DFT results

| Compound | Space group | Case | Method | Heat-carrier mean free path (median) [nm] | κ-weighted median phonon speed [km/s] | κ-weighted median phonon relaxation time [ps] |
|---|---|---|---|---|---|---|
| BiTeO4 | C2 | at 300 K | DFT (r2SCAN) | 4.0 | 1.6 | 3.0 |
| barium manganese trioxide (BaMnO3) | P6_3cm | 300 K | r²SCAN+U | 31 | 6.7 | 4.2 |
| aluminium iodate (Al(IO3)3) | P6_3 | 600 K | DFT (r2SCAN) | 14 | 2.3 | 5.4 |
| alpha-vanadium hemicarbide | - | 300 K | DFT (r2SCAN) | 83 | 3.4 | 30 |
| Sc2Se3 | R-3m | at 300 K | r²SCAN+rVV10 | 29 | 2.3 | 12 |
| Cr3B7O13Br | F-43c | at 300 K | r²SCAN+U | 54 | 4.4 | 15 |
| Hf2ZrNi4Sb4 | I-42m | 300 K | DFT (r2SCAN) | 91 | 2.6 | 26 |
| Sn2GeSi | I-42d | at 300 K | DFT (r2SCAN) | 2000 | 2.5 | 720 |
| stannous selenide (SnSe) | P2_1/m | 300 K | r²SCAN+rVV10 | 6.7 | 1.6 | 4.6 |
| rhombohedral Fe-Cl boracite | - | 600 K | r²SCAN+U | 45 | 4.2 | 7.8 |
| Mg2MnAsO6 | P1 | at 300 K | r²SCAN+U | 46 | 4.5 | 8.8 |
| AgIrF5 | C2/c | at 300 K | DFT (r2SCAN) | 3.2 | 1.7 | 2.0 |
| SrZnMnF6 | P312 | at 300 K | r²SCAN+U | 15 | 2.4 | 5.7 |
| BaAgP | P63/mmc | at 300 K | r²SCAN+rVV10 | 23 | 1.8 | 13 |
| Ba3NiTa2O9 | P-3m1 | at 600 K | r²SCAN+U | 11 | 2.7 | 4.3 |
| KAl(CO3)2 | R-3 | 300 K | DFT (r2SCAN) | 16 | 3.3 | 4.8 |